Calculated properties

[DFT-PBEsol] InLiPdZr [F4̄3m, no. 216] (remark: without LO-TO splitting): ω_max(Γ) = 381 1/cm
[DFT-PBEsol] AuClCs₂ [Fm3̄m, no. 225] (remark: without LO-TO splitting): ω_max(Γ) = 88 1/cm
[DFT-PBEsol] Co₃Cu₂ [R3̄m, no. 166] (remark: without LO-TO splitting): ω_max(Γ) = 308 1/cm
[DFT-PBEsol] PbS₂Sn [P4/nmm, no. 129] (remark: without LO-TO splitting): ω_max(Γ) = 208 1/cm